Simulation summary

With PBE+D3(BJ), we obtain for AgAu3O8 in Amm2, #38 a volume of the conventional unit cell (24 atoms) of 324.7 Å³.
With PET-OMAD-S (machine-learned potential), we obtain for MgCdZn2Te2Se2 in C2 a volume of the conventional unit cell of 441.0 Å³, a number of atoms in the cell of 16 and a volume per atom of 27.56 Å³.
Calculations on Ce4AuPdCu2 in Pmmm, #47 with PET-OMat-S (machine-learned potential) yield a volume of the conventional unit cell of 171.4 Å³ and a number of atoms in the cell of 8.
With r²SCAN+rVV10, we obtain for MnSb2O6 in P-31m a volume of the conventional unit cell of 107.9 Å³ and a number of formula units Z of 1.
With DFT-HSE06, we obtain for SnC2N4 in Pn-3m a volume of the conventional unit cell (Z = 2) of 384.9 Å³ and a volume per atom of 27.50 Å³.
Calculations on CdCaO2 in P-4m2, #115 with DFT-PBEsol yield a volume of the conventional unit cell of 66.61 Å³ and a number of atoms in the cell of 4.
With AM05, we obtain for SrIr3Ga2 in P6/mmm, #191 a volume of the conventional unit cell of 104.4 Å³ and a number of formula units Z of 1.
Calculations on ordered Sn0.4Ge0.3Si0.3 in Imm2, #44 with DFT-r2SCAN yield a volume of the conventional unit cell (20 atoms) of 529.5 Å³.
With AM05, we obtain for half-Heusler ZrCoAs a volume of the conventional unit cell (12 atoms) of 191.3 Å³.
Calculations on Mn2AuCuN in P4/mmm, #123 with DFT-PBEsol yield a volume of the conventional unit cell of 59.56 Å³ and a number of formula units Z of 1.
Calculations on Cu2HgGeS2Te2 in C2, #5 with PBEsol+D3(BJ) yield a volume of the conventional unit cell of 363.2 Å³ and a number of formula units Z of 2.
With optB86b-vdW, we obtain for thallium(I) orthoborate (Tl3BO3) in P63/m, #176 a volume of the conventional unit cell (Z = 2) of 279.9 Å³.
With PET-OMat-S (machine-learned potential), we obtain for Hf2FeZn in P4/mmm a volume of the conventional unit cell (4 atoms) of 67.48 Å³ and a volume per atom of 16.87 Å³.
Calculations on HfZrZnGa in F222 with DFT-r2SCAN yield a volume of the conventional unit cell (16 atoms) of 290.2 Å³.
Calculations on CuPt-ordered InP0.5As0.5 in R3m, #160 with PW91 yield a volume of the conventional unit cell (hexagonal axes) of 340.7 Å³, a number of atoms in the cell of 12 and a volume per atom of 28.39 Å³.
With MACE-MPA-0 (machine-learned potential), we obtain for SnBi2HfO6 in R3, #146 a volume of the conventional unit cell (hexagonal axes, 30 atoms) of 480.3 Å³ and a volume per atom of 16.01 Å³.
With DFT-r2SCAN, we obtain for Ni3Si2 in P21/m a volume of the conventional unit cell (Z = 2) of 112.1 Å³.
With DFT-r2SCAN, we obtain for Cd6SSe5 in P3m1 a volume of the conventional unit cell (12 atoms) of 339.2 Å³.
Calculations on Hf3Ni2Si3 in Cmcm with DFT-r2SCAN yield a volume of the conventional unit cell (Z = 4) of 481.9 Å³.
Calculations on Sc6Pd7Al16 in Fm-3m with DFT-r2SCAN yield a volume of the conventional unit cell of 1936 Å³ and a number of atoms in the cell of 116.
Calculations on GeSiC2 in P3m1, #156 with PET-MAD-S 1.6 (machine-learned potential) yield a volume of the conventional unit cell of 89.05 Å³, a number of formula units Z of 2 and a volume per atom of 11.13 Å³.
Calculations on RbTiO(PO4) in Pna21 with r²SCAN+D4 yield a volume of the conventional unit cell (Z = 8) of 886.4 Å³ and a volume per atom of 13.85 Å³.
Calculations on W2VGeSi5 in Cm, #8 with MACE-MPA-0 (machine-learned potential) yield a volume of the conventional unit cell (Z = 2) of 243.5 Å³ and a volume per atom of 13.53 Å³.
With DFT (LDA), we obtain for 2H-tungsten telluride a volume of the conventional unit cell (Z = 2) of 143.4 Å³ and a volume per atom of 23.90 Å³.